Calculations on substitutional N on the O site in SiO2 (space group C222_1) (4b site (0, 0.15, 0.25)) with r2SCAN with HSE06 band edges yield a number of unpaired electrons in the +1 charge state of 2, a number of unpaired electrons in the 0 charge state of 1 and a number of unpaired electrons in the -1 charge state of 0.00.
With r2SCAN with spin–orbit coupling, we obtain for Cu3NbSe2S2 (space group Cmm2) a 900 K thermoelectric power (TEP) without doping of 86 μV K⁻¹.
With r2SCAN, we obtain for Ba2Cu7Al12 (space group P-6) a formation energy from the elements of -0.20 eV/atom.
Calculations on MgInGaTe4 (space group I-4) with r2SCAN+rVV10 yield a compression modulus of 30 GPa.
Calculations on Ti3Zn3N (311) (space group Fd-3m) with r2SCAN+rVV10 yield a surface energy σ of 2.35 J/m^2.
Calculations on CoCu (space group R-3m) with r2SCAN yield a number of 3d electrons per cobalt atom in filled states of 7.8, a cobalt 3d band centre (filled states only, Fermi level at zero) of -2.84 eV, a number of 3d electrons per copper atom in filled states of 9.8 and a copper 3d band centre (filled states only, Fermi level at zero) of -3.09 eV.
Calculations on Y3RuI3 (space group P21/m) with r2SCAN+rVV10 yield a mean Bader charge on yttrium atoms of 1.58 e, a mean Bader charge on ruthenium atoms of -2.42 e and a mean Bader charge on iodine atoms of -0.77 e.
With HISS, we obtain for geikielite (MgTiO3) (space group R-3) (+3% (11-20) biaxial strain, out-of-plane dimension fixed) a calculated bandgap energy of 5.90 eV. Experimentally, unstrained MgTiO3 (R-3) has a band gap of 3.7 eV (298 K).
With r2SCAN, we obtain for RbNiUS4 (space group P2_1/m) a mean Bader charge on rubidium atoms of 0.84 e, a mean Bader charge on nickel atoms of 0.62 e, a mean Bader charge on uranium atoms of 2.13 e and a mean Bader charge on sulfur atoms of -0.90 e.
With r2SCAN+rVV10, we obtain for Fm-3m Au(100) on I-42d AgGaS2(101) (remark: this method failed a lab check: work of separation) an interfacial work of separation of 1.26 J/m^2.
With AM05, we obtain for Nb2InC (space group R3m) a formation energy from the elements of -0.52 eV/atom.
With HSE06, we obtain for LaEuBr4 (space group C2/c) a calculated bandgap energy of 0.00 eV.